Within r2SCAN, La11Mg9Co4 [Cmmm, #65] is found to have a volume of the unit cell (48 atoms) of 1362 Å³ and a volume per atom of 28.38 Å³.

B2 CsBr was studied in r2SCAN+rVV10, where its volume of the conventional unit cell (Z = 1) equals 77.34 Å³ and its volume per atom equals 38.67 Å³.

Within PET-OMat-S (machine-learned potential), CaFePC [P4/nmm, #129] is found to have a unit cell volume (8 atoms) of 115.9 Å³.

Within PET-MAD-S 1.6 (machine-learned potential), CdHgSe2 [P3m1] is found to have a unit cell volume of 117.3 Å³, a number of formula units Z of 1 and a volume per atom of 29.34 Å³.

Within r2SCAN+D3(BJ)+SOC, LiHgBiF6 [P3, #143] is found to have a unit cell volume (Z = 1) of 108.5 Å³ and a volume per atom of 12.05 Å³.

SnPtO4 [I41md, #109] was studied in r2SCAN, where its unit cell volume equals 275.7 Å³ and its number of formula units Z equals 4.

Ga5AlP6 [Cm, #8] was studied in PBEsol, where its cell volume equals 483.8 Å³, its number of atoms in the cell equals 24 and its volume per atom equals 20.16 Å³.

MgPdO3 [R-3, #148] was studied in PBEsol, where its unit-cell volume (hexagonal axes, 30 atoms) equals 314.1 Å³.

Within r2SCAN, Na2SnS3 [C2/m, #12] is found to have a cell volume V of 509.3 Å³ and a number of atoms in the cell of 24.

Within r2SCAN+rVV10, CaMg5Se6 [C2/m, #12] is found to have a conventional cell volume of 509.0 Å³ and a number of atoms in the cell of 24.

Within r2SCAN, CuPdAu7 [P312, #149] is found to have a volume of the unit cell (Z = 1) of 150.2 Å³.

Within PBEsol, Ti4MoCu3 [P4/mmm, #123] is found to have a cell volume V of 115.1 Å³ and a number of atoms in the cell of 8.